DFT results

compound & space group & system & measured & method & result \\
\hline
Au4Si & #20 & - & - & r²SCAN & incompressibility 121 GPa \\
AgCd2InS4 & #8 & - & - & r2SCAN+rVV10 & root-mean-square displacement of Ag along one axis at 0 K 0.060 Å; root-mean-square displacement of Cd along one axis at 0 K 0.049 Å; root-mean-square displacement of In along one axis at 0 K 0.044 Å; root-mean-square displacement of S along one axis at 0 K 0.056 Å \\
La2Ni5Cu12 & #166 & - & - & r²SCAN & volume magnetization μ0M 0.041 T; spin polarization ratio at the Fermi level -10 % \\
stannite Cu2ZnGeSe4 & - & geometry optimized with r2SCAN & Cu2ZnGeSe4 (tetragonal): band gap = 1.63 eV & HSE06 & calculated bandgap energy 0.78 eV \\
As2S2Se & #160 & (0001) plane strained biaxially by +0.5% & unstrained As2S2Se (amorphous): optical gap = 2.1 eV & HSE06+D3 & calculated bandgap energy 1.14 eV \\
Sr2DyCu2GaO7 & Ima2 & (411) surface, ending in Sr over Cu2O4 (out of Cu2O5) and Dy2O & - & r²SCAN & electron work function 4.38 eV \\
SrAgO2 & #123 & - & - & BEEF-vdW & frequency of the lowest Γ-point optical mode (negative values denote imaginary frequencies) 72.22 cm⁻¹ \\
Ag2RuO4 & #12 & - & - & r²SCAN & B/G ratio 2.93; longitudinal sound velocity 4.77 km/s; transverse acoustic velocity 2.31 km/s; mean sound speed 2.59 km/s; Debye temperature TD 332 K; theoretical minimum κL 0.96 W/mK \\
Ba2YAg5S6 & #12 & holes & - & HSE06 with spin–orbit coupling & thermoelectric power at 300 K and a carrier density of 1e+18 cm⁻³ 490 uV/K; thermoelectric power at 300 K and a carrier density of 1e+19 cm⁻³ 295 uV/K; thermoelectric power at 300 K and a carrier density of 1e+20 cm⁻³ 124 uV/K; thermoelectric power at 300 K and a carrier density of 1e+21 cm⁻³ 43 uV/K \\
GeSi64 & P-43m & - & - & r²SCAN & frequency of the highest phonon mode 504 cm⁻¹; average phonon frequency 323 cm⁻¹; θD (from mean phonon frequency) 619 K; largest phonon DOS gap 0 cm⁻¹; zero-point energy 60.0 meV/atom; mass-specific isochoric heat capacity at 298 K 0.696 kJ/(kg K) \\
SrAgZnSi2 & #119 & - & - & r²SCAN & unscreened Drude plasma energy 4.75 eV; smallest eigenvalue of the unscreened plasma frequency tensor 4.38 eV; energy of the lowest plasmon mode 13.79 eV; solar energy absorption of an opaque layer 51 %; luminous transmittance of a 10 nm thick film 31 %; spectral width of the hyperbolic regime 0.08 eV \\
BaFe(CO3)2 & #2 & - & - & r2SCAN+U & electron density-of-states effective mass 17 m0; Nc at 300 K 1.8e+21 per cm³; CB1–CB2 separation within the CBM spin channel 0.00 eV; mh* 8.2 m0; hole density-of-states effective mass 9.0 m0; Nv at 300 K 6.8e+20 per cm³ \\